Simulation summary

r2SCAN meta-GGA predicts that YPd8Ga4 in I4/mmm has a density of electronic states at εF of 0.42 per eV per atom. r2SCAN+rVV10 gives C11H14O4 in #4 an incompressibility of 17 GPa. DFT (PBEsol) gives scheelite-type NaO4I ((001) in-plane biaxial strain of -1%) a strain energy per atom of 0.813 meV atom⁻¹ and an average in-plane normal stress (+ tensile, − compressive) of -0.670 GPa. r2SCAN meta-GGA gives CdAl4As4Se in #160 (temp. 600 K) a lattice contribution to the thermal conductivity of 7.0 W/m-K, a kL (no isotope scattering) of 7.0 W/m-K, a κ_lat (grain size 100 nm) of 4.8 W/m-K, a lattice thermal diffusivity (D_lat) of 4.2 mm²/s, an isochoric volumetric heat capacity of 1.69 MJ/(m³ K) and an anharmonic phonon linewidth as a percentage of phonon frequency (weighted by heat capacity) of 1.5. r2SCAN meta-GGA gives Sr2Cu2CoO2Se2 in I4/mmm a Sr-projected mean phonon frequency of 134 1/cm, a Cu-projected mean phonon frequency of 89 1/cm, a Co-projected mean phonon frequency of 184 1/cm, an O-projected mean phonon frequency of 345 1/cm and a Se-projected mean phonon frequency of 138 1/cm. r2SCAN+rVV10 predicts that CaPr3Te4 in #221 has a modulus of rigidity of 28 GPa and a Young modulus of 72 GPa. r2SCAN meta-GGA gives SiP2O7 in P21/c an electron polaron coupling constant α of 1.81, a conduction-band polaron binding energy of 197 meV, a conduction-band polaron mass of 0.71 m0, a hole Fröhlich coupling constant of 4.44, an Eb (hole polaron) of 506 meV and an effective longitudinal optical phonon frequency of 107 meV. r2SCAN+rVV10 with HSE06 band edges gives Fm-3m BaO(100) on R3m BaTiO3(11-20) a ΔEv (BaO relative to BaTiO3) of 1.75 eV and a ΔEc (BaO relative to BaTiO3) of 1.31 eV. HSE06 hybrid DFT gives BaCaMgP2 in #156 a calculated band gap of 2.10 eV. r2SCAN+rVV10 gives La2NiSb in Pnma a DOS at the Fermi level (SOC included) of 0.29 per eV per atom. r2SCAN+rVV10 gives BaAsN in #187 a linear pressure coefficient of Eg of -16.0 meV/GPa, a calculated slope of Eg versus the natural logarithm of volume of 0.65 eV, a calculated volume deformation potential of the minimum direct band gap of -0.20 eV and a bulk modulus B of 40.8 GPa. DFT-LDA predicts that K4CdP2 in R-3m has a volume of 33.0 Å³/atom. r2SCAN+rVV10 predicts that the (001) facet of Y3SiTe2 in #71 (terminated by Te over Y) has a change in distance of the outermost Te atoms from the slab midplane on relaxation of 0.09 Å. sX-LDA predicts that the (100) facet of Sr2CeO4 (distrontium cerate) in #55 (film 9.1 angstroms in thickness) has a calculated smallest direct gap of 3.234 eV. r2SCAN meta-GGA gives crystalline W deposited on a-Al2O3, with 4.5 interfacial O atoms per nm² (remark: a learned potential made the glass; this method failed its lab check) an effective work function of 4.483 eV. r2SCAN meta-GGA gives Mn2CoGaC in #123 a 4p-projected electron count per Ga site in the occupied bands of 2.7, a Ga 4p-band center vs. EF (occupied states) of -3.59 eV, a 2p-projected electron count per C site in the occupied bands of 3.5 and a C 2p-band center vs. EF (occupied states) of -5.32 eV. r2SCAN meta-GGA gives MgRuGa5 in P4/mmm a volume of 16.8 Å³/atom. r2SCAN+rVV10 gives Y5Ni2Bi in #140 an elongation of the Wulff shape of 1, an ECS flatness of 1.15, a Wulff area ratio A_{hkl}/A_total for the dominant form of 18 %, an average surface energy γ_avg of the Wulff particle of 1.17 J/m^2, a formation energy at a particle size of 5 nm of -0.257 eV per atom and a sphericity of the equilibrium crystal shape of 0.97. r2SCAN meta-GGA predicts that Fe8Pt in I4/mmm (remark: metallic, and in good metals electrons carry most of the heat) has a carrier thermal conductivity LσT at 300 K calculated with PBEsol of 81 W/m-K, a B/G ratio of 2.66, a longitudinal sound velocity of 5.45 km s⁻¹, a S-wave velocity VS of 2.72 km s⁻¹, an average speed of sound of 3.06 km s⁻¹, a θ_Debye of 395 K and a κ_min of 1.1 W/m-K. r2SCAN+U+rVV10 predicts that CsNiCl3 (cesium nickel chloride) in #194 has a principal component of the electric field gradient at the cesium site of 4.02 ×10²¹ V/m², an electric field gradient asymmetry η at the cesium nucleus of 0.00, a size of the Cs NMR quadrupolar coupling CQ of 0.334 MHz, a highest Cs NQR frequency of 0.072 MHz, a principal component of the electric field gradient at the nickel site of 0.185 ×10²¹ V/m² and an electric field gradient asymmetry η at the nickel nucleus of 0.01. r2SCAN meta-GGA gives the 121Sb Mössbauer parameters of Mg5Rh6Sb in #71 a Sb Mössbauer isomer shift with respect to InSb of 3.51 mm/s, a Sb Mössbauer quadrupole coupling constant e²qQ of 0.95 mm/s, a principal component of the electric field gradient at the antimony site of -2.16 ×10²¹ V/m² and an electric field gradient asymmetry η at the antimony nucleus of 0.27. r2SCAN meta-GGA predicts that LiVO3 in R-3 has a high-frequency dielectric constant ε∞ (r2SCAN) of 5.05. r2SCAN meta-GGA gives SrTa2O6 in Pnma a hole effective mass along the b axis of 5.1 m0, an effective hole mass parallel to a of 8.8 m0 and a hole effective mass along [001] of 14 m0. r2SCAN meta-GGA gives Li2BaHfS4 in #121 an electron DOS mass mde of 2.2 m0, a Nc at 300 K of 7.9e+19 per cm³, a splitting between the lowest and second-lowest conduction bands of 0.31 eV, an effective mass of a hole (m*h) of 1.2 m0, a density-of-states mass md* for holes of 1.1 m0 and an effective density of states for holes at T = 300 K of 3e+19 per cm³. r2SCAN meta-GGA gives Y8Rh3Pd21 in #123 an incompressibility of 140 GPa. r2SCAN meta-GGA gives the (010) facet of Ta7Mo in #12 (terminated by Ta7Mo over Ta7Mo) a change in distance of the outermost Ta atoms from the slab midplane on relaxation of -0.10 Å and a change in distance of the outermost Mo atoms from the slab midplane on relaxation of -0.16 Å. r2SCAN meta-GGA predicts that Sr2BiPtO6 in C2/m has a magnetic ordering temperature in the mean-field approximation of 95 K, a θCW of -97 K, an energy width of the spin-wave spectrum of 50 meV and a highest magnon speed of 41 km s⁻¹. r2SCAN meta-GGA gives Cs3PO3S in P21/m an E_above_hull of 0.0 meV atom⁻¹, a cohesive energy per atom of 4.22 eV per atom and a density ρ of 4.26 g/cm3. r2SCAN+rVV10 predicts that BaAu2SiSeS3 in #1 has a mean Bader basin volume V_Bader of Ba of 27.9 Å^3, a mean Bader basin volume V_Bader of Au of 26.0 Å^3, a mean Bader basin volume V_Bader of Si of 6.5 Å^3, a mean Bader basin volume V_Bader of Se of 30.0 Å^3 and a mean Bader basin volume V_Bader of S of 27.2 Å^3. r2SCAN meta-GGA gives AgRuF6 in F-43m a mean Bader basin volume V_Bader of Ag of 19.1 Å^3, a mean Bader basin volume V_Bader of Ru of 9.1 Å^3 and a mean Bader basin volume V_Bader of F of 14.4 Å^3. r2SCAN + spin-orbit coupling predicts that Ni3PtN in Pm-3m has a nickel orbital moment m_orb for S ∥ a of 0.019 μB and a platinum orbital moment m_orb for S ∥ a of 0.095 μB. r2SCAN+U shifted to the HSE06 gap predicts that rhombohedral lanthanum ferrite has a RI (long-wavelength limit) of 2.24, an ε∞ of 5.03, an index of refraction n for 589 nm light of 2.32, a Δn(λ → ∞) of 0.065, a birefringence at 589 nm of 0.070 and a constringence of 20.